First-principles data

Formula; Space group; System; Method; Remark; Result; measured
cubic SrCrO3; -; -; r2SCAN, quasi-harmonic to first order, at constant pressure, with the electrons' part, if any; -; heat capacity at constant pressure at 300 K (r2SCAN) 105.0 J/(mol K); -
Hf3Fe8In; R3m; -; r²SCAN; -; "ΔE_hull 12 meV atom⁻¹; E_coh 5.09 eV atom⁻¹; DOS at EF 0.63 per eV per atom; band-structure Sommerfeld coefficient γ_band 17.9 mJ/(mol K²); ρ 10.52 g/cm3; E_form (SOC) -0.190 eV atom⁻¹"; -
Ba3Pd; Cmcm; -; r2SCAN+rVV10; -; "ΔE_hull 29 meV atom⁻¹; E_coh 3.07 eV atom⁻¹; DOS at EF 0.62 per eV per atom; band-structure Sommerfeld coefficient γ_band 5.88 mJ/(mol K²); ρ 4.80 g/cm3"; -
ZrNbGaC; P-6m2; P-6m2 order with 0% unlike pairs; PBEsol+DMFT; -; γel 3.304 mJ/(mol K²); -
CoPtSi; F-43m; -; r²SCAN; -; "ΔE_hull 52 meV atom⁻¹; E_coh 5.52 eV atom⁻¹; DOS at EF 0.39 per eV per atom; band-structure Sommerfeld coefficient γ_band 2.79 mJ/(mol K²); ρ 11.31 g/cm3; E_form (SOC) -0.479 eV atom⁻¹"; -
LaCuGeN; P4/nmm; -; r²SCAN; -; "ΔE_hull 0.0 meV atom⁻¹; E_coh 4.98 eV atom⁻¹; DOS at EF 0.21 per eV per atom; band-structure Sommerfeld coefficient γ_band 1.96 mJ/(mol K²); ρ 7.25 g/cm3"; -
Ba3Pt7Ag2; R-3m; -; r²SCAN; -; "ΔE_hull 0.0 meV atom⁻¹; E_coh 4.97 eV atom⁻¹; DOS at EF 0.40 per eV per atom; band-structure Sommerfeld coefficient γ_band 11.3 mJ/(mol K²); ρ 13.28 g/cm3; E_form (SOC) -0.631 eV atom⁻¹"; -
Mg4Pd3Cu; R-3m; -; r²SCAN; -; "ΔE_hull 20 meV atom⁻¹; E_coh 3.43 eV atom⁻¹; DOS at EF 0.33 per eV per atom; band-structure Sommerfeld coefficient γ_band 6.24 mJ/(mol K²); ρ 6.37 g/cm3"; -
NiAl2; I4/mcm; -; PBEsol+DMFT; -; γel 2.850 mJ/(mol K²); -
FeSi2; Cmce; -; r²SCAN; -; "heat capacity at constant volume (50 K) 2.4 J/(mol K); heat capacity at constant volume (100 K) 17.7 J/(mol K); heat capacity at constant volume (200 K) 46.8 J/(mol K); heat capacity at constant volume (298 K) 59.7 J/(mol K); heat capacity at constant volume (600 K) 70.5 J/(mol K); heat capacity at constant volume (1000 K) 73.2 J/(mol K)"; heat capacity = 15.79 cal/(mol K) (β-lebeauite, 298 K)
TaTiCN; Pmm2; -; PBEsol+DMFT; -; γel 8.256 mJ/(mol K²); -
GeRuS; Pmn21; -; r²SCAN; -; "heat capacity at constant volume (50 K) 9.6 J/(mol K); heat capacity at constant volume (100 K) 32.4 J/(mol K); heat capacity at constant volume (200 K) 57.6 J/(mol K); heat capacity at constant volume (298 K) 66.0 J/(mol K); heat capacity at constant volume (600 K) 72.6 J/(mol K); heat capacity at constant volume (1000 K) 74.1 J/(mol K)"; -
Sr9Cu2Zn4O14; C2/m; -; r²SCAN; -; "S_vib at 50 K 58 J/(mol K); S_vib at 100 K 218 J/(mol K); S_vib at 200 K 522 J/(mol K); S_vib at 298 K 754 J/(mol K); S_vib at 600 K 1218 J/(mol K); S_vib at 1000 K 1578 J/(mol K)"; -
rock-salt RbH; Fm-3m; -; r²SCAN; doubtful; "isotropically averaged linear thermal expansion coefficient (TEC) at 300 K 36.07 ppm/K; Grüneisen parameter at 300 K 1.103; Cp at 300 K 40.26 J/(mol K); S at 298.15 K 62.88 J/(mol K)"; -
amorphous gallium-arsenic-antimony-selenium (14 at.% Ga, 24 at.% As, 14 at.% Sb and 48 at.% Se); -; -; r2SCAN+rVV10; a learned potential made the glass; "vibrational entropy at 300 K 4.91 k_B per atom; vibrational zero-point energy 26.0 meV atom⁻¹"; -
W3Co2Al3; P-62m; -; PBEsol+DMFT; -; γel 9.464 mJ/(mol K²); -
RhPtGe2; P21/m; -; r²SCAN; -; "ΔE_hull 0.0 meV atom⁻¹; E_coh 5.29 eV atom⁻¹; DOS at EF 0.14 per eV per atom; band-structure Sommerfeld coefficient γ_band 1.32 mJ/(mol K²); ρ 11.69 g/cm3; E_form (SOC) -0.554 eV atom⁻¹"; -
Sr2In3Sn; Cm; -; r²SCAN; -; "ΔE_hull 51 meV atom⁻¹; E_coh 2.92 eV atom⁻¹; DOS at EF 0.38 per eV per atom; band-structure Sommerfeld coefficient γ_band 5.34 mJ/(mol K²); ρ 5.84 g/cm3; E_form (SOC) -0.580 eV atom⁻¹"; -
AgWSbO6; P-31c; -; r²SCAN; -; "S_vib at 50 K 32.4 J/(mol K); S_vib at 100 K 73.8 J/(mol K); S_vib at 200 K 146.7 J/(mol K); S_vib at 298 K 207.9 J/(mol K); S_vib at 600 K 341.1 J/(mol K); S_vib at 1000 K 450.0 J/(mol K)"; -
La3Ga5ZrO14; P321; -; r²SCAN; -; "S_vib at 50 K 41 J/(mol K); S_vib at 100 K 140 J/(mol K); S_vib at 200 K 334 J/(mol K); S_vib at 298 K 494 J/(mol K); S_vib at 600 K 842 J/(mol K); S_vib at 1000 K 1122 J/(mol K)"; -
Sc4Rh5Ga; P4/mmm; -; r²SCAN; -; "ΔE_hull 45 meV atom⁻¹; E_coh 5.63 eV atom⁻¹; DOS at EF 0.24 per eV per atom; band-structure Sommerfeld coefficient γ_band 5.7 mJ/(mol K²); ρ 7.98 g/cm3"; -
Ca3Pd2Ge4; C2/m; -; r²SCAN; -; "ΔE_hull 48 meV atom⁻¹; E_coh 4.06 eV atom⁻¹; DOS at EF 0.42 per eV per atom; band-structure Sommerfeld coefficient γ_band 8.91 mJ/(mol K²); ρ 5.47 g/cm3"; -
Ca2AgZn4Ge3; P-4m2; -; r²SCAN; -; "ΔE_hull 24 meV atom⁻¹; E_coh 2.83 eV atom⁻¹; DOS at EF 0.25 per eV per atom; band-structure Sommerfeld coefficient γ_band 5.9 mJ/(mol K²); ρ 5.83 g/cm3"; -
TiMnSb; P4/nmm; (001) surface, 6.0 Å film; PBEsol+DMFT; doubtful: the k-mesh, or the interpolation on it, may be too coarse; γel 5.292 mJ/(mol K²); -
CoNi4Cu3; P2/m; +1% biaxial strain parallel to (001); PBEsol+DMFT; -; γel 106.16 mJ/(mol K²); -
Mn3GaN; P4/mmm; -; PBEsol+DMFT; not the ground state; γel 64.95 mJ/(mol K²); -
Hf6VAs2; P-62m; -; PBEsol+DMFT; -; γel 15.831 mJ/(mol K²); -
Mg2Rh2In3; C2/m; -; r²SCAN; -; "ΔE_hull 44 meV atom⁻¹; E_coh 3.49 eV atom⁻¹; DOS at EF 0.36 per eV per atom; band-structure Sommerfeld coefficient γ_band 5.88 mJ/(mol K²); ρ 7.24 g/cm3"; -
CoTa4S8; P63/mmc; -; r²SCAN; -; "ΔE_hull 0.0 meV atom⁻¹; E_coh 5.81 eV atom⁻¹; DOS at EF 0.30 per eV per atom; band-structure Sommerfeld coefficient γ_band 9.1 mJ/(mol K²); ρ 7.47 g/cm3; E_form (SOC) -1.172 eV atom⁻¹"; -
SrCu2Ag; R3m; -; r²SCAN; -; "ΔE_hull 92 meV atom⁻¹; E_coh 3.17 eV atom⁻¹; DOS at EF 0.36 per eV per atom; band-structure Sommerfeld coefficient γ_band 3.36 mJ/(mol K²); ρ 6.21 g/cm3"; -
TiSn3S4Te4; C2; -1.5% biaxial strain parallel to (100); PBEsol+DMFT; -; γel 8.41 mJ/(mol K²); -
Ca3Cu4Al4; I-43m; -; r²SCAN; -; "ΔE_hull 64 meV atom⁻¹; E_coh 3.54 eV atom⁻¹; DOS at EF 0.67 per eV per atom; band-structure Sommerfeld coefficient γ_band 17.5 mJ/(mol K²); ρ 3.65 g/cm3"; -